Simulation summary

rhombohedral Cu₃Pd₃C₂ [R32, no. 155] by DFT-PBEsol -> conventional cell volume (hexagonal axes, Z = 3) 287.7 Å³, volume per atom 11.99 Å³